DFT results

BiTaS4 (I41/a) by GGA-PBEsol → unit cell volume 556.3 Å³, number of formula units Z 4